Computed values

## Pt3In0.75Mn0.25 [Pm-3m], random alloy
r2SCAN results
mean absolute spin magnetic moment within Pt atomic spheres: 0.06 μ_B
mean absolute spin magnetic moment within Mn atomic spheres: 4.14 μ_B

## V5S3Se [I4/m], random solid solution
r2SCAN results
mean absolute spin magnetic moment within V atomic spheres: 1.82 μ_B

## Co1−xRex (x = 0.25) [P63/mmc], random solid solution
r2SCAN results
mean absolute spin magnetic moment within Re atomic spheres: 0.06 μ_B
mean absolute spin magnetic moment within Co atomic spheres: 1.64 μ_B

## Cu2Cd0.5Co0.5SnS4 [I-42m], random solid solution
r2SCAN results
mean absolute spin magnetic moment within Co atomic spheres: 2.26 μ_B